{"compound": "lithium copper rhodium fluoride (Li2CuRhF8)", "space_group": "No. 65", "method": "r2SCAN", "Cu local moment [μB]": 0.84, "Rh local moment [μB]": 0.49}
{"compound": "Cmcm Ta3N5(110) on F-43m ZnS(100)", "method": "r2SCAN+rVV10 with HSE06 band edges", "VBO (Ta3N5 relative to ZnS) [eV]": -0.49, "CBO (Ta3N5 relative to ZnS) [eV]": -1.66}
{"compound": "intermetallic FeNiPd14", "space_group": "No. 38", "method": "r2SCAN", "Fe 3d PDOS at E_F (states/eV/Fe atom)": 0.38, "Ni 3d PDOS at E_F (states/eV/Ni atom)": 0.82, "Pd 4d PDOS at E_F (states/eV/Pd atom)": 0.93}
{"compound": "K1 S1 Se1 Ta1", "space_group": "No. 186", "method": "HSE06", "calculated lowest direct bandgap [eV]": 1.72, "calculated fundamental gap including spin–orbit effects [eV]": 1.17}
{"compound": "B3 MgSe", "system": "Se interstitial (Se_i), optimal growth conditions for forming the defect", "method": "r2SCAN+rVV10 with HSE06 band edges", "E_form (E_F at midgap) [eV]": 1.54}
{"compound": "cubic CdS", "space_group": "No. 216", "system": "Ga interstitial defect (Ga_i)", "method": "r2SCAN, against HSE06's band edges", "deepest defect level measured from the nearest band edge [eV]": 0.80}
{"compound": "yttrium scandium oxide (YScO3)", "space_group": "No. 62", "system": "Y interstitial (Y_i)", "method": "HSE06", "(-/2-) level relative to the valence band maximum [eV]": 5.77, "(-/2-) level's depth below the conduction band minimum [eV]": 0.56}
{"compound": "niobium arsenide (NbAs)", "space_group": "No. 194", "method": "r2SCAN", "average QTAIM charge of Nb [e]": 1.18, "average QTAIM charge of As [e]": -1.18}
{"compound": "alpha-AgGaO2", "space_group": "R-3m", "system": "Ga on Ag's site", "method": "HSE06", "remark": "further charges may be stable", "FWHM at 300 K of the luminescence from hole capture by a centre of charge 0 [eV]": 0.44}
{"compound": "Pd2Au5Ag2", "space_group": "C2/m", "method": "HSE06", "remark": "doubtful: it includes the strain energy of another functional's geometry", "formation energy from the elements [eV/atom]": -0.1}
{"compound": "copper manganese bromide (Cu5MnBr12)", "space_group": "No. 12", "method": "r2SCAN+U+rVV10", "formation energy from the elements [eV/atom]": -0.5}
{"compound": "C30H16N4", "space_group": "P-1", "method": "HSE06", "calculated lowest direct bandgap [eV]": 1.09, "calculated fundamental gap including spin–orbit effects [eV]": 1.05}